Simulation summary

Compound  Space group  System  Functional  Remark  Result
Y2HfTaN4  P2/m  -  r2SCAN meta-GGA  -  compression modulus 237 GPa
monoclinic YHSe2  P21/m, #11  2D sheet, 2 layers  HSE06+D3  -  cleavage energy Ecl 0.20 J m-2
HSO3F  P212121  -  r2SCAN+rVV10  -  c-axis hole effective mass 1.9 m0
CsUZrTe5  Pmma  (001) surface, ending in Te over Cs  r2SCAN+rVV10  -  workfunction 4.36 eV
rhombohedral LiSc3Br8  R-3m, #166  -  r2SCAN+rVV10  -  exfoliation energy per unit area 12.7 meV/Å^2; exfoliation energy E_exf 53 meV atom⁻¹; exfoliation energy for a more favorable stacking order 13.0 meV/Å^2; monolayer DOS at EF 0.24 per eV per atom
hexagonal Hf4Ga3  P6/mmm, #191  -  r2SCAN meta-GGA  -  shear modulus G 99.2 GPa; E-modulus 236 GPa; Poisson's ratio 0.19; mass density 11.9 g/cc; incompressibility K 126 GPa; A^U 0.03
orthorhombic InSbS4  Imma, #74  (101) surface, a half layer of Sb termination above 3 S, from the bulk band edges  r2SCAN meta-GGA  -  surface ionization potential (IP) 5.83 eV
amorphous (Al2O3)0.471(SiO2)0.426(MgO)0.103  -  -  r2SCAN meta-GGA  a learned potential made the glass  static dielectric constant 7.644
SrCu4Zn4  I4/m  -  r2SCAN meta-GGA  -  R(450 nm) 59 %; R(550 nm) 69 %; R(633 nm) 75 %; R(650 nm) 77 %
trigonal Cr3SBr4Cl3  P3m1, #156  -  r2SCAN+U+rVV10  -  electron band mass 1.70 m0
orthorhombic CaZn2AlSi  Imm2, #44  -  r2SCAN meta-GGA  -  mean Bader charge on calcium atoms 1.38 e; mean Bader charge on zinc atoms -0.54 e; mean Bader charge on aluminum atoms 1.30 e; mean Bader charge on silicon atoms -1.60 e
tetragonal GaAl2PAs2  I-4m2, #119  -  PET-MAD-S 1.6 (machine-learned potential)  -  lowest optical phonon frequency at Γ (imaginary shown as negative) 87.97 cm-1; κl,avg (300 K) 34.51 W/(m·K); lattice contribution to the thermal conductivity normal to the c axis at room temperature 39.05 W/(m·K); isotopically pure lattice thermal conductivity κ_pure at room temperature, averaged over x, y and z 35.01 W/(m·K)